r2SCAN with HSE06 band edges run on ilmenite-type ZnTiO3 [R-3], Al on Zn's site (remark: further charges may be stable) finished: ZPL for capture of a valence-band hole (initial charge state 0) = 4.06 eV, relaxation energy for hole capture in charge state 0 = 0.78 eV, mean phonon energy of the q → q + 1 hole-capture transition with q = 0 = 68 meV, S (Huang–Rhys, lower bound) for h⁺ capture at q = 0 = 11.5, classical hole capture barrier from the configuration coordinate diagram (initial charge 0) = 3.45 eV, emission maximum assuming radiative hole capture by a center of charge 0 = 3.28 eV